* Mg<sub>2</sub>Rh<sub>3</sub>Sn intermetallic (P-3m1): r²SCAN bare intraband plasma frequency ħω_p 4.52 eV, lowest of the three principal unscreened plasma energies 3.78 eV, lowest plasmon energy 17.48 eV, localized surface plasmon resonance quality factor −ε<sub>1</sub>/ε<sub>2</sub> at 633 nm 0.12, α<sub>s</sub> (opaque sample) 43 %, daylight transmittance of a 10 nm film 26 %
* scandium tin nitride Sc<sub>10</sub>Sn<sub>4</sub>N<sub>3</sub> (I4/mmm): r²SCAN bare intraband plasma frequency ħω_p 2.56 eV, lowest of the three principal unscreened plasma energies 1.58 eV, lowest plasmon energy 14.81 eV, α<sub>s</sub> (opaque sample) 54 %, daylight transmittance of a 10 nm film 34 %, width of the hyperbolic region 0.00 eV
* Ba5Ag6 (Cmmm): r²SCAN bare intraband plasma frequency ħω_p 2.80 eV, lowest of the three principal unscreened plasma energies 2.18 eV, lowest plasmon energy 7.51 eV, localized surface plasmon resonance quality factor −ε<sub>1</sub>/ε<sub>2</sub> at 633 nm 0.49, α<sub>s</sub> (opaque sample) 42 %, daylight transmittance of a 10 nm film 44 %
* BaLaAu<sub>3</sub> intermetallic (Cmcm): r²SCAN bare intraband plasma frequency ħω_p 3.36 eV, lowest of the three principal unscreened plasma energies 2.48 eV, lowest plasmon energy 10.97 eV, localized surface plasmon resonance quality factor −ε<sub>1</sub>/ε<sub>2</sub> at 633 nm 0.20, α<sub>s</sub> (opaque sample) 45 %, daylight transmittance of a 10 nm film 41 %
* plutonium carbide Pu<sub>2</sub>C<sub>3</sub> (I-43d): r²SCAN bare intraband plasma frequency ħω_p 0.96 eV, lowest plasmon energy 15.94 eV, α<sub>s</sub> (opaque sample) 50 %, daylight transmittance of a 10 nm film 36 %, mean ε2 over 800–2500 nm (interband only, no Drude term) 33
* La<sub>3</sub>Ag<sub>2</sub>In intermetallic (P4/mmm): r²SCAN bare intraband plasma frequency ħω_p 3.58 eV, lowest of the three principal unscreened plasma energies 3.47 eV, lowest plasmon energy 10.78 eV, localized surface plasmon resonance quality factor −ε<sub>1</sub>/ε<sub>2</sub> at 633 nm 0.26, α<sub>s</sub> (opaque sample) 41 %, daylight transmittance of a 10 nm film 29 %
* ErAuIn intermetallic (P-62m): r²SCAN bare intraband plasma frequency ħω_p 3.54 eV, lowest of the three principal unscreened plasma energies 1.80 eV, lowest plasmon energy 12.71 eV, localized surface plasmon resonance quality factor −ε<sub>1</sub>/ε<sub>2</sub> at 633 nm 0.02, α<sub>s</sub> (opaque sample) 42 %, daylight transmittance of a 10 nm film 23 %
* Y<sub>2</sub>AgGa<sub>3</sub> intermetallic (Fmmm): r²SCAN bare intraband plasma frequency ħω_p 3.86 eV, lowest of the three principal unscreened plasma energies 3.63 eV, lowest plasmon energy 13.58 eV, localized surface plasmon resonance quality factor −ε<sub>1</sub>/ε<sub>2</sub> at 633 nm 0.19, α<sub>s</sub> (opaque sample) 45 %, daylight transmittance of a 10 nm film 33 %
* Sc<sub>5</sub>Pb<sub>3</sub> intermetallic (P6<sub>3</sub>/mcm): r²SCAN bare intraband plasma frequency ħω_p 1.55 eV, lowest of the three principal unscreened plasma energies 1.50 eV, lowest plasmon energy 13.94 eV, α<sub>s</sub> (opaque sample) 50 %, daylight transmittance of a 10 nm film 26 %, width of the hyperbolic region 0.00 eV
* InSn<sub>2</sub> intermetallic (I4/mmm): r²SCAN bare intraband plasma frequency ħω_p 9.71 eV, lowest of the three principal unscreened plasma energies 9.35 eV, lowest plasmon energy 12.47 eV, localized surface plasmon resonance quality factor −ε<sub>1</sub>/ε<sub>2</sub> at 633 nm 1.5, α<sub>s</sub> (opaque sample) 13 %, daylight transmittance of a 10 nm film 11 %
* Y<sub>6</sub>Sb<sub>3</sub>As<sub>2</sub>Se (C2/m): r2SCAN+rVV10 bare intraband plasma frequency ħω_p 3.18 eV, lowest of the three principal unscreened plasma energies 3.05 eV, lowest plasmon energy 0.84 eV, width of the transparency window above the plasmon 0.14 eV, α<sub>s</sub> (opaque sample) 63 %, daylight transmittance of a 10 nm film 39 %
* Mo<sub>3</sub>Rh<sub>3</sub>Pd<sub>2</sub> intermetallic (Immm): r²SCAN bare intraband plasma frequency ħω_p 5.20 eV, lowest of the three principal unscreened plasma energies 3.86 eV, lowest plasmon energy 9.86 eV, localized surface plasmon resonance quality factor −ε<sub>1</sub>/ε<sub>2</sub> at 633 nm 0.16, α<sub>s</sub> (opaque sample) 29 %, daylight transmittance of a 10 nm film 8 %